| Compound | Space group | Method | λ at the reflectance dip [nm] | Reflectance at the dip [%] |
|---|---|---|---|---|
| ZrGaS | P4/nmm, tetragonal | r²SCAN | 470 | 35 |
| Rh₇La₄As₆ | Im-3m, cubic | r²SCAN | 460 | 36 |
| RhRuSc₄ | P4/mmm, tetragonal | r²SCAN | 460 | 38 |
| MgNiIn | P21/m | r²SCAN | 510 | 45 |
| Cu₅S₄ | I-42m, tetragonal | r²SCAN | 550 | 3 |
| Ti6Rh2N | P21/c | r²SCAN | 480 | 44 |
| ZnCuYCa | P4mm, tetragonal | r²SCAN | 440 | 39 |
| Cu₃SrS₃ | P6₃/m, hexagonal | r²SCAN | 630 | 10 |
| IrMg₅Y | Cmcm, orthorhombic | r²SCAN | 510 | 59 |
| Zn₂AgY | Fm-3m, cubic | r²SCAN | 400 | 37 |
| Ru₃Nd₂Ge₅ | Ibam, orthorhombic | r²SCAN | 450 | 41 |
| ZrNbIr6 | P4/mmm | r²SCAN | 730 | 50 |